Formula & Space group & Theory & Remark & Result \\
\hline
YTcRu & Ima2, #46 & r²SCAN & - & ΔE vs. competing phases 15 meV per atom; electronic density of states at the Fermi level N(E$_{F}$) 0.81 per eV per atom \\
ilmenite-type MgGeO$_{3}$ & - & r2SCAN+rVV10 & - & ΔE vs. competing phases 0 meV per atom \\
Ba3SrCu2Se4 & P-1 & r²SCAN & - & ΔE vs. competing phases 56 meV per atom \\
Sr$_{2}$C$_{3}$ & C2/m, #12 & r2SCAN+rVV10 & - & ΔE vs. competing phases -69 meV per atom \\
Cu$_{2}$HgGeTe$_{2}$S$_{2}$ & C2, #5 & r²SCAN & with spin-orbit coupling & ΔE vs. competing phases 61 meV per atom \\
Cu$_{4}$Sn & I4/m, #87 & r²SCAN & with spin-orbit coupling & ΔE vs. competing phases 51 meV per atom \\
AgCuZnSnTe4 & I-4 & r2SCAN+rVV10 & - & ΔE vs. competing phases 22 meV per atom \\
AuScS$_{2}$ & R$\bar{3}$m, #166 & r2SCAN+rVV10 & with spin-orbit coupling & ΔE vs. competing phases 50 meV per atom \\